DFT results

RuO$_4$ [C2/c], -1% biaxial strain in the (001) plane by G0W0+BSE → lowest dipole-allowed exciton energy 3.771 eV
CaPtO$_3$ [P6$_3$22] by G0W0+BSE → lowest dipole-allowed exciton energy 3.743 eV
PdPbF6 [R-3], +2% biaxial strain in the (0001) plane by G0W0+BSE → lowest dipole-allowed exciton energy 4.563 eV, n(589 nm) with excitonic effects 1.835